With r2SCAN+rVV10, we obtain for a D0a TaNi3(001)/antifluorite K2Te(111) junction a closest atomic contact across the interface of 2.64 angstrom and an interfacial dipole shift of 3.43 eV.
With r2SCAN, we obtain for monoclinic WRhIr [P2_1/m, no. 11] a W 5d orbital occupancy per atom of 4.9, a centre of gravity of the occupied W 5d states with respect to the Fermi energy of -3.10 eV, a Rh 4d orbital occupancy per atom of 8.2, a centre of gravity of the occupied Rh 4d states with respect to the Fermi energy of -3.30 eV, an Ir 5d orbital occupancy per atom of 7.8 and a centre of gravity of the occupied Ir 5d states with respect to the Fermi energy of -3.76 eV.
With r2SCAN, we obtain for cubic HfRhCuIn [F-43m, no. 216] an elastic tensor component C11 of 195 GPa, an elastic tensor component C12 of 144 GPa and an elastic tensor component C44 of 72.2 GPa.
With r2SCAN, we obtain for tetragonal ZrCu4Al8 [I4/mmm, no. 139] a mean atomic volume of 14.5 Å^3/atom.
Calculations on a single oxygen impurity atom in cubic Sc3HfC3 [I4_132, no. 214] with r2SCAN+rVV10 yield an enthalpy of solution of O substituting for C of -6.91 eV, an enthalpy of solution of O substituting for C at the solubility limit of 0.10 eV and a volume change per O atom substituting for C of -4.2 Å3.
With r2SCAN+rVV10 with HSE06 band edges, we obtain for a P atom occupying a Se lattice site (PSe) in orthorhombic GeAsSe [Pnna, no. 52] a zero-phonon line energy E_ZPL for capture of an electron by the defect with charge 0 of 1.20 eV, a relaxation energy for electron capture in charge state 0 of 0.18 eV, a mean phonon energy E_ph for capture of an electron by the 0 charge state of 26 meV, a lower bound on the Huang–Rhys factor S for electron capture in charge state 0 of 7.1 and a classical ΔE_b for nonradiative electron capture at charge 0 of 1.41 eV.
Calculations on rhombohedral SnHfO3 [R3m, no. 160] with r2SCAN yield a density ρ of 7.975 g cm⁻³, a mean nearest-neighbor separation of 2.058 angstrom, a unit-cell parameter a of 5.868 angstrom, a unit-cell parameter c of 7.231 angstrom and an average distance from the Sn site to its 3 nearest neighbors of 2.212 angstrom.
Calculations on CrPd12In3 [P4/mmm] with r2SCAN yield a largest on-site spin moment (sphere-integrated) of 3.33 Bohr magnetons.